At the Eliashberg theory (on r²SCAN's linear response, with PBEsol's spin-orbit correction) level, HfN2Zr (space group #166) (spin-orbit: if heavy) shows a Tc (isotropic Migdal–Eliashberg) of 12.8 K, an anisotropic Eliashberg Tc (r2SCAN, with any spin-orbit correction) of 13.5 K, an electron-phonon coupling parameter λel-ph of 0.88, an α²F-weighted log-average phonon energy from r2SCAN, including any correction for SOC of 25.8 meV, a Sommerfeld coefficient γ (r2SCAN, SOC-corrected where applicable) of 5.49 mJ/(mol K²) and a London magnetic penetration depth of the defect-free crystal (r2SCAN plus any SOC correction) of 35 nm.

At the isotropic Eliashberg theory in r²SCAN level, TiNb2 (space group P-3m1) (spin-orbit: if heavy) shows a Tc (isotropic Migdal–Eliashberg) of 17.5 K. When TiNb2 (Im-3m) is measured, the superconducting temperature is 9.3 K.

According to isotropic Eliashberg theory in r²SCAN, C5N3Nb4Ti4 (space group #166) (spin-orbit: if heavy) has a Tc (isotropic Migdal–Eliashberg) of 9.6 K.

At the isotropic Eliashberg theory in r²SCAN level, GeNb2 (space group #140) (spin-orbit: if heavy) shows a Tc (isotropic Migdal–Eliashberg) of 5.3 K. As measured, GeNb2 (phase not stated) has a superconducting temperature of 1.9 K.